Calculated properties

[r²SCAN] BaCuGaGe₂ (barium copper gallium germanide) (I4̄m2, #119): Cu–Ge nearest-neighbor distance = 2.60 Å, Ga–Ge nearest-neighbor distance = 2.60 Å, Ba–Ge nearest-neighbor distance = 3.44 Å
[r²SCAN] HfZr₂Au₆ intermetallic (C2/m, #12): shortest Au–Au bond length = 2.87 Å, Hf–Au nearest-neighbor distance = 2.88 Å, Zr–Au nearest-neighbor distance = 2.88 Å
[r²SCAN] La2NiIrB2N2 (P-4m2): B–N nearest-neighbor distance = 1.48 Å, Ir–B nearest-neighbor distance = 2.19 Å, Ni–B nearest-neighbor distance = 2.19 Å, La–N nearest-neighbor distance = 2.55 Å
[r²SCAN] Ag₅Ga₂Sn₂ intermetallic (P1̄, #2): Ag–Ga nearest-neighbor distance = 2.65 Å, Ga–Sn nearest-neighbor distance = 2.89 Å
[r²SCAN] LiC₄PN₄F₂ (Pbcm, #57): C–N nearest-neighbor distance = 1.15 Å, P–F nearest-neighbor distance = 1.60 Å, Li–N nearest-neighbor distance = 2.03 Å
[r2SCAN+rVV10] Cs2AgCrS4 (Fddd): Cr–S nearest-neighbor distance = 2.15 Å, Ag–S nearest-neighbor distance = 2.49 Å, Cs–S nearest-neighbor distance = 3.44 Å
[r2SCAN+U] AgNi₂AsO₆ (R3, #146): As–O nearest-neighbor distance = 1.81 Å, Ni–O nearest-neighbor distance = 1.98 Å, Ag–O nearest-neighbor distance = 2.13 Å
[r²SCAN] Ti₂Bi₃Sb (titanium bismuth antimonide) (Fmm2, #42): shortest Ti–Ti bond length = 2.94 Å, Ti–Sb nearest-neighbor distance = 2.99 Å, Ti–Bi nearest-neighbor distance = 3.01 Å
[r²SCAN] Ta₅Mo₄Ir intermetallic (P4/mmm, #123): Ta–Mo nearest-neighbor distance = 2.75 Å, Ta–Ir nearest-neighbor distance = 2.79 Å
[r²SCAN] Zr3Rh9Sn3Si2 (P-62m): Rh–Si nearest-neighbor distance = 2.38 Å, Rh–Sn nearest-neighbor distance = 2.70 Å, Zr–Rh nearest-neighbor distance = 2.70 Å
[r²SCAN] La₂Rh₄PdSb₃ (lanthanum rhodium palladium antimonide) (P4̄m2, #115): Rh–Sb nearest-neighbor distance = 2.54 Å, Rh–Pd nearest-neighbor distance = 2.69 Å, La–Rh nearest-neighbor distance = 3.22 Å
[r²SCAN] LiTcF₆ (lithium technetium fluoride) (Fm3̄m, #225): Tc–F nearest-neighbor distance = 1.87 Å, Li–F nearest-neighbor distance = 2.00 Å
[r2SCAN+U] NaYCoWO₆ (P2₁, #4): W–O nearest-neighbor distance = 1.82 Å, Co–O nearest-neighbor distance = 2.08 Å, Y–O nearest-neighbor distance = 2.25 Å, Na–O nearest-neighbor distance = 2.30 Å
[r²SCAN] Y₃Ag₃TeS₈ (R3̄m, #166): Te–S nearest-neighbor distance = 2.67 Å, Y–S nearest-neighbor distance = 2.73 Å, Ag–S nearest-neighbor distance = 2.80 Å
[r2SCAN+rVV10] KCdNpCl₆ (potassium cadmium neptunium chloride) (P3̄1c, #163): Cd–Cl nearest-neighbor distance = 2.64 Å, Np–Cl nearest-neighbor distance = 2.75 Å, K–Cl nearest-neighbor distance = 3.09 Å
[r2SCAN+rVV10] C₁₆H₈Fe₃N₂O₉S₂ (P1̄, #2): N–H nearest-neighbor distance = 1.01 Å, H–C nearest-neighbor distance = 1.08 Å, C–O nearest-neighbor distance = 1.14 Å, N–C nearest-neighbor distance = 1.35 Å, Fe–C nearest-neighbor distance = 1.75 Å, Fe–S nearest-neighbor distance = 2.23 Å
[r²SCAN] SrEuAg₂S₂F₂ (P4mm, #99): Eu–F nearest-neighbor distance = 2.48 Å, Sr–F nearest-neighbor distance = 2.48 Å, Ag–S nearest-neighbor distance = 2.70 Å
[r2SCAN+rVV10] FrTlS₄ (francium thallium sulfide) (P1, #1): shortest S–S bond length = 2.05 Å, Tl–S nearest-neighbor distance = 2.92 Å, Fr–S nearest-neighbor distance = 3.51 Å
[r²SCAN] La₆ZnGe₂ (lanthanum zinc germanide) (Immm, #71): shortest Ge–Ge bond length = 2.52 Å, La–Ge nearest-neighbor distance = 3.08 Å, La–Zn nearest-neighbor distance = 3.20 Å
[r2SCAN+rVV10] Ba₂AgO (barium silver oxide) (P2₁/c, #14): Ba–O nearest-neighbor distance = 2.45 Å, shortest Ag–Ag bond length = 2.88 Å
[r²SCAN] Ho₃SbO₃ (C2/m, #12): Ho–O nearest-neighbor distance = 2.18 Å, Ho–Sb nearest-neighbor distance = 3.14 Å
[r²SCAN] Lu₃CdN (lutetium cadmium nitride) (Pm3̄m, #221): Lu–N nearest-neighbor distance = 2.33 Å, Lu–Cd nearest-neighbor distance = 3.30 Å
[r2SCAN+U] Ga2CrSbO8 (Cmmm): Cr–O nearest-neighbor distance = 1.82 Å, Sb–O nearest-neighbor distance = 1.93 Å, Ga–O nearest-neighbor distance = 1.95 Å
[r2SCAN+rVV10] KH₂SI (Pmma, #51): H–S nearest-neighbor distance = 1.35 Å, H–I nearest-neighbor distance = 2.77 Å, K–S nearest-neighbor distance = 3.28 Å